compound & space group & case & functional & remark & result \\
\hline
S$_{3}$TaTl & Pnma, orthorhombic & F substituting for S, Wyckoff position 4c at (0.25, 0.25, 0.79) & HSE06 & - & charge-state transition level (+1/0) referenced to the VBM 1.09 eV; charge-state transition level (+1/0) under the CBM 0.00 eV \\
MgRhRuSi & F-43m, cubic & - & r²SCAN & - & CIELAB lightness L* 72; CIELAB a* -4; CIE 1976 b* coordinate 2; chroma C* 4 \\
AlIn$_{3}$P$_{4}$ & I-42m, tetragonal & - & r²SCAN+rVV10 & - & shear modulus G 38 GPa; Young's modulus 97 GPa \\
zirconium ditelluride & R-3m, rhombohedral & - & rev-vdW-DF2 & - & computed VBM–CBM gap 0.0 eV \\
Al$_{2}$Ni$_{4}$Sr$_{3}$ & C2/m, monoclinic & - & r²SCAN & - & bare intraband plasma frequency ħω_p 3.56 eV; minimum unscreened ħω_p over polarizations 1.85 eV; ħω of the lowest plasmon 11.09 eV; Q$_{LSP}$ (−ε′/ε″) at 633 nm 0.33; solar absorptance of an opaque sample 41 %; T$_{vis}$ of a 10 nm film 37 % \\
MgMoN$_{4}$Sr$_{2}$ & Pmmn, orthorhombic & - & r²SCAN & elastically unstable & C$_{44}$ -32.6 GPa; C$_{55}$ 28.8 GPa; C$_{66}$ 58.6 GPa \\
MoPtTe$_{4}$ & P-3m1, trigonal & - & PBEsol+DMFT & - & max. long-lived d moment (PM state) 1.893 μB; largest equal-time local magnetic moment of any d shell 2.509 μB \\
CaPt$_{2}$ScTi & I-4m2, tetragonal & - & PBEsol & - & N(E) within ~0.2 eV of E$_{F}$ 0.848 states/eV per atom; Hill shear modulus 30.06 GPa; VRH Young's modulus 82.52 GPa; single-crystal elastic constant C11 137.3 GPa; single-crystal elastic constant C12 89.12 GPa; single-crystal elastic constant C13 91.96 GPa \\
Zr2NiRuSb2 & I-42d & - & r²SCAN with spin–orbit coupling & The undoped crystal's own electrons and holes change the coefficient by 10 μV/K or more up to 10¹⁸ per cm³ at 600 K and up to 10¹⁹ at 900 K, and the second set's often at heavier doping and lower temperature too. Those values, of which some even have their sign reversed, hang on the gap, and on giving electrons and holes the same relaxation time. HSE06 gives these bands a gap of 0.83 eV & intrinsic electrical conductivity divided by the relaxation time at 300 K 8.1e-06 ×10¹⁸ per Ω m s; intrinsic electrical conductivity divided by the relaxation time at 600 K 0.012 ×10¹⁸ per Ω m s; intrinsic electrical conductivity divided by the relaxation time at 900 K 0.20 ×10¹⁸ per Ω m s \\
SnV$_{2}$ & I4/mmm, tetragonal & - & r²SCAN & - & E$_{f}$ -0.2 eV per atom \\
strontium orthogermanate & P2$_{1}$/c, monoclinic & native Sr interstitial, at the defect's most favorable μ limit & r²SCAN with HSE06 band edges & further charges may be stable & E$_{f}$(q = +2, E$_{F}$ = E$_{VBM}$) -3.00 eV; E$_{f}$(q = +1, E$_{F}$ = E$_{VBM}$) 1.66 eV; E$_{f}$(q = 0, E$_{F}$ = E$_{VBM}$) 4.95 eV \\
BeCd2Zn3Te6 & P3m1 & - & r²SCAN & without LO-TO splitting & highest Γ-point phonon frequency 463 1/cm \\